Calculated properties

Bi2GaSnTe6 [#164] was studied in r2SCAN+rVV10, where its calculated density equals 6.76 g/cm3, its formation energy with respect to competing phases equals 40 meV per atom, its crystal binding energy relative to isolated atoms equals 2.92 eV/atom and its electronic density of states at the Fermi level N(EF) equals 0.04 per eV per atom. Mg4CuZnGa2 [#166] was studied in r²SCAN, where its calculated density equals 4.406 g/cm3, its average nearest-neighbor distance ⟨dNN⟩ equals 2.782 Å, its cell length a equals 4.599 Å, its c-axis lattice parameter equals 22.57 Å and its first-shell ⟨d⟩ at the Mg site equals 2.930 Å. amorphous In58Zn24Ga18 oxide was studied in r2SCAN+rVV10 (remark: a learned potential made the glass), where its mass density (ρ) equals 6.341 g/cm3, its elastic modulus equals 104.406 GPa, its average cation coordination equals 5.048, its average bond distance equals 2.075 Å and its formation energy equals -1.774 eV/atom. Ti2Nb2In [#12] was studied in r²SCAN, where its calculated density equals 7.12 g/cm3. Within PBEsol, La2CoNi [P-6m2] (2 + 2 superlattice) is found to have a calculated density of 7.608 g/cm3, an average nearest-neighbor distance ⟨dNN⟩ of 2.640 Å, a cell length a of 4.522 Å, a c-axis lattice parameter of 9.745 Å, a mean interatomic distance between cobalt and its 2 nearest neighbouring atoms of 2.415 Å and a mean interatomic distance between nickel and its 2 nearest neighbouring atoms of 2.458 Å. AgGaSnO4 [#82] was studied in r²SCAN, where its calculated density equals 5.243 g/cm3, its average nearest-neighbor distance ⟨dNN⟩ equals 1.933 Å, its cell length a equals 5.156 Å, its c-axis lattice parameter equals 8.586 Å and its average distance from the Ga site to its 4 nearest neighbors equals 1.840 Å. BaLaMg4Cu18 [#187] was studied in r²SCAN, where its calculated density equals 7.02 g/cm3, its formation energy with respect to competing phases equals 23 meV per atom, its crystal binding energy relative to isolated atoms equals 3.54 eV/atom and its electronic density of states at the Fermi level N(EF) equals 0.47 per eV per atom. Within r²SCAN, VSbO4 [I41md] is found to have a calculated density of 5.96 g/cm3 and a crystal binding energy relative to isolated atoms of 5.17 eV/atom. In the lab, VSbO4 (P42/mnm) shows a density of 5980 kg/m³.